DFT results

SevenNet-l3i5+D3(BJ) (machine-learned potential) run on AgBiCl4 in C2/m finished: unit-cell volume = 328.7 Å³, number of formula units Z = 2
vdW-DF3-opt1 run on HfSe10Zr in Amm2 finished: unit-cell volume (24 atoms) = 617.0 Å³
DFT-LDA run on Al2BInN4 in P3m1 finished: unit-cell volume = 82.31 Å³, number of atoms in the cell = 8
MACE-MPA-0 (machine-learned potential) run on LaSi8Sr3 in C222 finished: unit-cell volume (Z = 2) = 536.0 Å³
GGA-PBEsol run on NbW6 in C2/m finished: unit-cell volume (14 atoms) = 222.9 Å³
GGA-PBEsol run on Cd4MgS4Se in I-4 finished: unit-cell volume (20 atoms) = 497.4 Å³, volume per atom = 24.87 Å³
r²SCAN run on ScNiRh2 in P4/mmm finished: unit-cell volume (Z = 1) = 56.16 Å³, volume per atom = 14.04 Å³
GGA-PBEsol run on beta-gallium nitride finished: unit-cell volume = 90.89 Å³, number of atoms in the cell = 8, volume per atom = 11.36 Å³
r²SCAN+U run on ZnMnV4O8 in I-4 finished: unit-cell volume (Z = 2) = 304.4 Å³
r²SCAN run on Ge3H3O6Sc in R3m finished: unit-cell volume (hexagonal axes, Z = 3) = 549.5 Å³
r²SCAN run on LiCa2Mg2AlN4 in P-1 finished: unit-cell volume (Z = 2) = 247.6 Å³, volume per atom = 12.38 Å³
PBEsol+D3(BJ) run on wurtzite indium nitride in P63mc finished: unit-cell volume (Z = 2) = 62.14 Å³
PET-OMAD-S (machine-learned potential) run on Lu2Mg2Zr in I4/mmm finished: unit-cell volume = 243.6 Å³, number of formula units Z = 2
r²SCAN run on AlCW2 in P63/mmc finished: unit-cell volume = 105.3 Å³, number of formula units Z = 2, volume per atom = 13.16 Å³
r²SCAN run on CsPbPd in F-43m finished: unit-cell volume (48 atoms) = 1869 Å³, volume per atom = 38.94 Å³
r²SCAN run on CrSb5Zr10 in I422 finished: unit-cell volume = 700.2 Å³, number of atoms in the cell = 32